Calculations on LaYSbS (R3m, no. 160) with r²SCAN yield a magnetic moment per formula unit of 0.00 μB.

With HISS, we obtain for TlMnSbI6 (P312, no. 149) (remark: other calculations of this phase find no net moment) a net moment of 5.00 μB per formula unit.

Calculations on Cu3Hg2Al3Te8 (P-4, no. 81) with r²SCAN yield a net moment per formula unit of 0.00 μB.

With LDA, we obtain for CoCu4In (F-43m, no. 216) (remark: not the ground state) a net magnetic moment of 0.81 μB/formula unit.

Calculations on Zn4HfN4 (C2/c, no. 15) with r2SCAN+rVV10 yield a net magnetic moment per formula unit of 0.00 μB.

Calculations on HfW2O8 (C2) with r2SCANh yield a net magnetic moment per formula unit of 0.00 μB.

Calculations on Fe3Al3S4O4 (R3m, no. 160) with GGA-PBEsol (remark: another spin order may be lower) yield a net magnetic moment of 10.24 μB per formula unit.

With r²SCAN, we obtain for LiMgAuIn (F-43m, no. 216) a magnetic moment of 0.00 μB per formula unit.

With AM05, we obtain for D03 triiron silicide a magnetic moment per formula unit of 4.89 μB.

Calculations on spinel cadmium thiochromite with PBE0 yield a magnetic moment of 6.00 μB per formula unit.

With r²SCAN, we obtain for uranium trisilicide (USi3) (Pm-3m, no. 221) a total magnetic moment of 0.00 μB/formula unit.

With r²SCAN, we obtain for Hf5Ru8In5 (Cmmm, no. 65) a magnetic moment of 0.00 μB/formula unit.

Calculations on Sr2BiO4 (Pbam, no. 55) with r2SCAN+rVV10 yield a total spin moment of 0.00 μB/formula unit.

Calculations on RuWBr6 (P-31m, no. 162) with r2SCAN+U+rVV10 (remark: the magnetic order is undecided) yield a net moment of 2.0 μB per formula unit.

Calculations on CrMn2C (P21/m, no. 11) with r²SCAN yield a magnetic moment of 0.00 μB per formula unit.

Calculations on ZnBeS2 (Pca21, no. 29) with r²SCAN yield a total spin moment of 0.00 μB per formula unit.

With r2SCAN+rVV10, we obtain for SrIn2As2 (P63/mmc) a magnetic moment per formula unit of 0.00 μB.

With vdW-DF2, we obtain for MnCo2PtNi4 (P4/mmm, no. 123) (remark: another spin order may be lower) a magnetic moment of 8.71 μB per formula unit.

With GGA-PBE, we obtain for Cr2B3 (Cmcm, no. 63) a net moment per formula unit of 0.00 μB.

Calculations on Rb3Nb2O6 (I4/mmm, no. 139) with r²SCAN yield a net moment of 0.00 μB per formula unit.

Calculations on CoPt8 (I4/mmm, no. 139) with r²SCAN yield a net moment of 4.32 μB per formula unit.

With r²SCAN, we obtain for WMo2C3 (P-62m, no. 189) a net moment of 0.00 μB/formula unit.

Calculations on Hf2Co3Si4 (Cmce) with r²SCAN yield a net moment per formula unit of 0.00 μB.

Calculations on KNaTi2O5 (Cm) with r²SCAN yield a magnetic moment per formula unit of 0.00 μB.